{"compound": "calcium ruthenium zinc hydride CaRuZnH6", "space_group": "F-43m", "method": "GGA-PBEsol", "total moment μ_tot [μB per formula unit]": 0.00}
{"compound": "MnNi6Hg intermetallic", "space_group": "P-6m2", "method": "GGA-PBEsol", "remark": "another spin order may be lower", "total moment μ_tot [μB per formula unit]": 5.97}
{"compound": "bismuth manganese tin selenide BiMnSn2Se5", "space_group": "Cmc21", "method": "r2SCAN+rVV10", "total moment μ_tot [μB per formula unit]": 4.05}
{"compound": "KMnS2", "space_group": "I-4m2", "method": "r²SCAN", "total moment μ_tot [μB per formula unit]": 4.0}